DFT results

## V₆GaAl₅ in #71
r2SCAN results
shear elastic modulus: 79.4 GPa
elastic modulus (E): 193 GPa
Poisson's ratio ν: 0.21
ρ_calc: 4.88 g cm⁻³
inverse volume compressibility: 110 GPa
A_U: 1.7

## Zr₂GeAsTe₂ in #115
r2SCAN+rVV10 results
shear elastic modulus: 35.7 GPa
elastic modulus (E): 86.0 GPa
Poisson's ratio ν: 0.21
ρ_calc: 6.84 g cm⁻³
inverse volume compressibility: 36.8 GPa
A_U: 2.5

## YCuSnSe₃ in #11
r2SCAN results
shear elastic modulus: 19.5 GPa
elastic modulus (E): 50.0 GPa
Poisson's ratio ν: 0.28
ρ_calc: 5.71 g cm⁻³
inverse volume compressibility: 37.5 GPa
A_U: 1.4

## CoRh2F12 in R-3
r2SCAN+U+rVV10 results
shear elastic modulus: 17 GPa
elastic modulus (E): 42 GPa

## K3CuO2 in P41212
r2SCAN results
shear elastic modulus: 15.4 GPa
elastic modulus (E): 40.0 GPa
Poisson's ratio ν: 0.30
ρ_calc: 2.93 g cm⁻³
inverse volume compressibility: 32.7 GPa
A_U: 0.15

## CaTa2O3(PO4)2 in C2/c
r2SCAN results
shear elastic modulus: 56.9 GPa
elastic modulus (E): 143 GPa
Poisson's ratio ν: 0.26
ρ_calc: 5.05 g cm⁻³
inverse volume compressibility: 93.3 GPa
A_U: 0.64

## ordered Hf₀.₈Zr₀.₂N in #87
r2SCAN results
shear elastic modulus: 162 GPa
elastic modulus (E): 407 GPa

## Fe₇Pt in #229
r2SCAN results
shear elastic modulus: 83 GPa
elastic modulus (E): 218 GPa

## ZrInAl in #141
r2SCAN results
shear elastic modulus: 67.6 GPa
elastic modulus (E): 165 GPa
Poisson's ratio ν: 0.22
ρ_calc: 6.47 g cm⁻³
inverse volume compressibility: 99.7 GPa
A_U: 0.11

## ordered CaSe₀.₅S₀.₅ in #123
r2SCAN results
shear elastic modulus: 39.3 GPa
elastic modulus (E): 95.7 GPa
Poisson's ratio ν: 0.22
ρ_calc: 3.22 g cm⁻³
inverse volume compressibility: 56.2 GPa
A_U: 0.26

## Ti₂Pd₄Zn₃ in #12
r2SCAN results
shear elastic modulus: 51.0 GPa
elastic modulus (E): 138 GPa
Poisson's ratio ν: 0.36
ρ_calc: 9.12 g cm⁻³
inverse volume compressibility: 160 GPa
A_U: 1.7

## NiMnSbO₆ in #163
r2SCAN+U results
shear elastic modulus: 68.7 GPa
elastic modulus (E): 180 GPa
Poisson's ratio ν: 0.31
ρ_calc: 5.86 g cm⁻³
inverse volume compressibility: 153 GPa
A_U: 0.93

## YNi₂Si₂ in #139
r2SCAN+rVV10 results
shear elastic modulus: 80 GPa
elastic modulus (E): 204 GPa

## Zn2GeSiN4 in I-4
r2SCAN results
shear elastic modulus: 115 GPa
elastic modulus (E): 289 GPa
Poisson's ratio ν: 0.26
ρ_calc: 5.55 g cm⁻³
inverse volume compressibility: 202 GPa
A_U: 0.92

## Y₄Mg₃In in #166
r2SCAN results
shear elastic modulus: 30.5 GPa
elastic modulus (E): 75.9 GPa
Poisson's ratio ν: 0.24
ρ_calc: 4.14 g cm⁻³
inverse volume compressibility: 49.3 GPa
A_U: 2.3

## Co₇Ge in #25
r2SCAN results
shear elastic modulus: 84 GPa
elastic modulus (E): 222 GPa

## CoPd3S in R-3c
PBEsol results
shear elastic modulus: 51 GPa
elastic modulus (E): 141 GPa

## ScNiSn in #62
r2SCAN+rVV10 results
shear elastic modulus: 45 GPa
elastic modulus (E): 119 GPa

## CdBeSe₂ in #122
r2SCAN results
shear elastic modulus: 29.8 GPa
elastic modulus (E): 77.3 GPa
Poisson's ratio ν: 0.30
ρ_calc: 5.23 g cm⁻³
inverse volume compressibility: 63.5 GPa
A_U: 0.68

## Y12Ni6Pb in Im-3
r2SCAN results
shear elastic modulus: 29 GPa
elastic modulus (E): 76 GPa

## HfRuTe in F-43m
r2SCAN results
shear elastic modulus: 66.8 GPa
elastic modulus (E): 175 GPa
Poisson's ratio ν: 0.31
ρ_calc: 11 g cm⁻³
inverse volume compressibility: 157 GPa
A_U: 0.01

## C₃H₁₀Mn₂N₂Se₂ in #36
r2SCAN+rVV10 results
shear elastic modulus: 8.8 GPa
elastic modulus (E): 23.6 GPa
Poisson's ratio ν: 0.35
ρ_calc: 2.60 g cm⁻³
inverse volume compressibility: 23.9 GPa
A_U: 1.3

## Ca₃Hf₅Zr₂N₁₀ in #12
r2SCAN results
shear elastic modulus: 165 GPa
elastic modulus (E): 395 GPa

## NaNpO2(CO3) in Pmn21
r2SCAN results
shear elastic modulus: 22.3 GPa
elastic modulus (E): 56.9 GPa
Poisson's ratio ν: 0.28
ρ_calc: 5.14 g cm⁻³
inverse volume compressibility: 26.0 GPa
A_U: 7.1